C12H6O2Br4 (space group #5) | r2SCAN+rVV10 | n(Br 4p) per atom summed over filled states 5.0 | DOS-weighted average of E − E_VBM over occupied Br 4p states -3.05 eV
TlHgBr5 (space group #15) | r2SCAN+rVV10 | n(Tl 6s) per atom summed over filled states 1.2 | DOS-weighted average of E − E_VBM over occupied Tl 6s states -6.22 eV | n(Tl 6p) per atom summed over filled states 1.3 | n(Hg 5d) per atom summed over filled states 10 | DOS-weighted average of E − E_VBM over occupied Hg 5d states -5.74 eV | n(Br 4p) per atom summed over filled states 5.4
LaPdAs (space group #194) | r2SCAN | n(La 5d) per atom summed over filled states 1.9 | mean energy of the filled lanthanum 5d states measured from the Fermi level -3.26 eV | n(La 4f) per atom summed over filled states 0.2 | mean energy of the filled lanthanum 4f states measured from the Fermi level -2.34 eV | n(Pd 4d) per atom summed over filled states 9.3 | mean energy of the filled palladium 4d states measured from the Fermi level -3.68 eV
Y2Ir3Al9 (space group #15) | r2SCAN | n(Y 4d) per atom summed over filled states 2.4 | mean energy of the filled yttrium 4d states measured from the Fermi level -2.39 eV | n(Ir 5d) per atom summed over filled states 8.2 | mean energy of the filled iridium 5d states measured from the Fermi level -3.20 eV | n(Al 3p) per atom summed over filled states 2.1 | mean energy of the filled aluminum 3p states measured from the Fermi level -3.58 eV
Ni6Cu5Zn (space group #71) | r2SCAN | n(Ni 3d) per atom summed over filled states 9.0 | mean energy of the filled nickel 3d states measured from the Fermi level -1.48 eV | n(Cu 3d) per atom summed over filled states 9.7 | mean energy of the filled copper 3d states measured from the Fermi level -2.95 eV | n(Zn 3d) per atom summed over filled states 10 | mean energy of the filled zinc 3d states measured from the Fermi level -7.30 eV
LiTlSr2Br6 (space group #146) | r2SCAN+rVV10 | n(Tl 6s) per atom summed over filled states 2.0 | DOS-weighted average of E − E_VBM over occupied Tl 6s states -3.28 eV | n(Tl 6p) per atom summed over filled states 0.9 | n(Br 4p) per atom summed over filled states 5.7 | DOS-weighted average of E − E_VBM over occupied Br 4p states -1.60 eV
Ti2Au8Al (space group Immm) | r2SCAN | n(Ti 3d) per atom summed over filled states 2.9 | mean energy of the filled titanium 3d states measured from the Fermi level -2.33 eV | n(Au 5d) per atom summed over filled states 9.6 | mean energy of the filled gold 5d states measured from the Fermi level -5.17 eV | n(Al 3p) per atom summed over filled states 2.6 | mean energy of the filled aluminum 3p states measured from the Fermi level -4.54 eV
Mg4In5Sn2 (space group P2/m) | r2SCAN | n(Sn 5p) per atom summed over filled states 3.1 | mean energy of the filled tin 5p states measured from the Fermi level -2.90 eV
SrZnSb2 (space group #129) | r2SCAN+rVV10 | n(Zn 3d) per atom summed over filled states 10 | mean energy of the filled zinc 3d states measured from the Fermi level -7.93 eV | n(Sb 5s) per atom summed over filled states 1.8 | mean energy of the filled antimony 5s states measured from the Fermi level -9.32 eV | n(Sb 5p) per atom summed over filled states 4.2 | mean energy of the filled antimony 5p states measured from the Fermi level -2.64 eV
Sc4C2P (space group #63) | r2SCAN | n(Sc 3d) per atom summed over filled states 1.7 | n(C 2p) per atom summed over filled states 3.5 | mean energy of the filled carbon 2p states measured from the Fermi level -2.05 eV | n(P 3p) per atom summed over filled states 4.1 | mean energy of the filled phosphorus 3p states measured from the Fermi level -3.28 eV
BaSr6Zn2 (space group C2/m) | r2SCAN | n(Ba 5p) per atom summed over filled states 6.0 | mean energy of the filled barium 5p states measured from the Fermi level -14.52 eV | n(Zn 3d) per atom summed over filled states 10 | mean energy of the filled zinc 3d states measured from the Fermi level -7.11 eV
Y3Sc4Pd4 (space group #71) | r2SCAN | n(Y 4d) per atom summed over filled states 2.0 | mean energy of the filled yttrium 4d states measured from the Fermi level -1.75 eV | n(Sc 3d) per atom summed over filled states 1.8 | mean energy of the filled scandium 3d states measured from the Fermi level -1.60 eV | n(Pd 4d) per atom summed over filled states 9.3 | mean energy of the filled palladium 4d states measured from the Fermi level -3.63 eV
RbTlAgCl6 (space group #5) | r2SCAN+rVV10 | n(Rb 4p) per atom summed over filled states 6.0 | DOS-weighted average of E − E_VBM over occupied Rb 4p states -8.99 eV | n(Tl 6s) per atom summed over filled states 1.0 | DOS-weighted average of E − E_VBM over occupied Tl 6s states -6.30 eV | n(Tl 6p) per atom summed over filled states 1.3 | n(Ag 4d) per atom summed over filled states 9.5
TlSr2CaCu2O7 (space group P4/mmm) | r2SCAN | n(Tl 6s) per atom summed over filled states 1.0 | mean energy of the filled thallium 6s states measured from the Fermi level -5.32 eV | n(Tl 6p) per atom summed over filled states 0.8 | mean energy of the filled thallium 6p states measured from the Fermi level -2.60 eV | n(Cu 3d) per atom summed over filled states 9.1 | mean energy of the filled copper 3d states measured from the Fermi level -2.94 eV
Sr3Au11 (space group #71) | r2SCAN | n(Au 5d) per atom summed over filled states 9.8 | mean energy of the filled gold 5d states measured from the Fermi level -4.20 eV
Au4Sn2GeBi (space group #139) | r2SCAN | n(Ge 4s) per atom summed over filled states 1.8 | mean energy of the filled germanium 4s states measured from the Fermi level -8.15 eV | n(Ge 4p) per atom summed over filled states 2.6 | mean energy of the filled germanium 4p states measured from the Fermi level -3.49 eV | n(Bi 6s) per atom summed over filled states 1.9 | mean energy of the filled bismuth 6s states measured from the Fermi level -11.07 eV
Mg3Rh3In (space group #166) | r2SCAN | n(Rh 4d) per atom summed over filled states 8.8 | mean energy of the filled rhodium 4d states measured from the Fermi level -1.94 eV | n(In 5s) per atom summed over filled states 1.3 | mean energy of the filled indium 5s states measured from the Fermi level -6.18 eV | n(In 5p) per atom summed over filled states 2.4 | mean energy of the filled indium 5p states measured from the Fermi level -3.08 eV
KAg3TiS4 (space group #215) | r2SCAN+rVV10 | n(S 3p) per atom summed over filled states 4.9 | DOS-weighted average of E − E_VBM over occupied S 3p states -3.02 eV
Pd12AlBi3 (space group #123) | r2SCAN | n(Pd 4d) per atom summed over filled states 9.3 | mean energy of the filled palladium 4d states measured from the Fermi level -3.00 eV | n(Al 3p) per atom summed over filled states 1.9 | mean energy of the filled aluminum 3p states measured from the Fermi level -4.19 eV | n(Bi 6s) per atom summed over filled states 1.7 | mean energy of the filled bismuth 6s states measured from the Fermi level -11.52 eV
CsFe(SeO4)2 (space group #164) | r2SCAN+U | n(O 2p) per atom summed over filled states 5.0 | DOS-weighted average of E − E_VBM over occupied O 2p states -2.18 eV
K2PbRh2O6 (space group #12) | r2SCAN | n(Rh 4d) per atom summed over filled states 7.3 | DOS-weighted average of E − E_VBM over occupied Rh 4d states -2.14 eV | n(O 2p) per atom summed over filled states 4.9 | DOS-weighted average of E − E_VBM over occupied O 2p states -3.65 eV
Hf3Fe8Sn (space group #160) | r2SCAN | n(Hf 5d) per atom summed over filled states 3.2 | mean energy of the filled hafnium 5d states measured from the Fermi level -2.39 eV | n(Fe 3d) per atom summed over filled states 6.8 | mean energy of the filled iron 3d states measured from the Fermi level -2.41 eV | n(Sn 5s) per atom summed over filled states 1.4 | mean energy of the filled tin 5s states measured from the Fermi level -8.45 eV
Ti2MnFe (space group P4/mmm) | r2SCAN | n(Ti 3d) per atom summed over filled states 2.9 | mean energy of the filled titanium 3d states measured from the Fermi level -1.85 eV | n(Mn 3d) per atom summed over filled states 5.8 | mean energy of the filled manganese 3d states measured from the Fermi level -2.10 eV | n(Fe 3d) per atom summed over filled states 6.9 | mean energy of the filled iron 3d states measured from the Fermi level -1.95 eV
YAg2Zn2 (space group #12) | r2SCAN | n(Y 4d) per atom summed over filled states 2.6 | mean energy of the filled yttrium 4d states measured from the Fermi level -2.21 eV | n(Ag 4d) per atom summed over filled states 9.8 | mean energy of the filled silver 4d states measured from the Fermi level -5.17 eV | n(Zn 3d) per atom summed over filled states 10 | mean energy of the filled zinc 3d states measured from the Fermi level -7.58 eV